DFT results

Crystal & Space group & Functional & Result \\
\hline
MoReSe$_4$ & P$\bar{6}$m2 & PBE+D3(BJ) & cell volume (6 atoms) 116.5 Å³ \\
Hf2Rh3Sn & P-3m1 & DFT (r2SCAN) & volume of the unit cell 102.8 Å³; number of atoms in the cell 6 \\